Calculated properties

- Cu2FeInSe4 in #121, (100) surface plane, film thickness 5.6 Å: r2SCAN meta-GGA mean distance to the nearest neighbour 2.351 Å, distance between the film's outermost nuclei 5.288 Å, shortest distance between two atoms 2.259 Å
- Cu4GaGe3Sr2 in #115: r2SCAN meta-GGA resistivity times mean free path along worst axis 17.9 ×10⁻¹⁶ Ω m²
- Au4CuRb in #187: r2SCAN meta-GGA density 12.27 g/cm³, energy above competing phases 51 meV/atom, cohesive energy 3.21 eV/atom, states at Fermi level 0.24 per eV per atom
- InScTe3 in #160, temperature: 600, bands: hse06, carriers: electrons, doping: 19: derived from AMSET without the carriers' screening of phonons (r2SCAN's bands fitted to HSE06's, with spin-orbit coupling), and from the phonons' Boltzmann equation (r2SCAN+rVV10) peak figure of merit with electrons at 600 K for the lattice scaled from 300 K 0.425